[r2SCAN+rVV10] VTe2 (C2/m): calculated monolayer energy gap = 0.00 eV